When monoclinic Al4PAs2Sb in Cm is calculated with PBE, the volume of the conventional unit cell is 391.5 Å³ and the number of formula units Z is 2.
We ran r2SCAN+rVV10 on monoclinic Zn4BiSb7O16 in Pm and found that its unit-cell volume (28 atoms) is 427.0 Å³.
When cubic titanium tetrabromide is calculated with SCAN, the unit cell volume (40 atoms) is 1460 Å³ and the volume per atom is 36.49 Å³.
We ran r2SCAN on monoclinic SnCa4As4 in Cc and found that its unit-cell volume (Z = 4) is 973.4 Å³ and its volume per atom is 27.04 Å³.
When monoclinic NbCoLaCaO6 in Pc is calculated with r2SCAN+U, the cell volume V is 248.2 Å³, the number of atoms in the cell is 20 and the volume per atom is 12.41 Å³.
We ran PBEsol on monoclinic Cd4PbS5 in C2/m and found that its cell volume V (20 atoms) is 414.6 Å³.
We ran PET-OMAD-S (machine-learned potential) on SrPd2Al in P63/mmc and found that its volume of the unit cell (Z = 2) is 170.6 Å³.
We ran r2SCAN on orthorhombic PtMnSi in Pnma and found that its cell volume V (Z = 4) is 173.9 Å³ and its volume per atom is 14.49 Å³.
When tetragonal PtSrBr4 in I-4m2 is calculated with r2SCAN+rVV10, the conventional cell volume (12 atoms) is 388.1 Å³.
When BaYTe2 in R-3m is calculated with r2SCAN, the volume of the conventional unit cell (hexagonal axes, Z = 3) is 423.9 Å³.
We ran revTPSS on InTaO4 in Cmmm and found that its unit-cell volume is 151.2 Å³ and its number of formula units Z is 2.
When tetragonal CaCs2I4 in I4/mmm is calculated with r2SCAN+rVV10, the unit cell volume (Z = 2) is 698.0 Å³.
When delta-SnAu in P63/mmc is calculated with r2SCAN, the volume of the conventional unit cell (4 atoms) is 91.98 Å³.
When orthorhombic HgAgCsS2 in Cmme is calculated with r2SCAN+rVV10, the unit-cell volume (Z = 4) is 556.8 Å³.
When orthorhombic BeBr2 (beryllium bromide) in Ibam is calculated with PET-MAD (a learned potential that was trained on r2SCAN), at its own relaxed structure and not DFT's, the unit cell volume (Z = 4) is 342.2 Å³ and the volume per atom is 28.52 Å³.
We ran r2SCAN on orthorhombic CuAlSe2 (copper aluminum diselenide) in Pna21 and found that its unit-cell volume (Z = 4) is 346.2 Å³.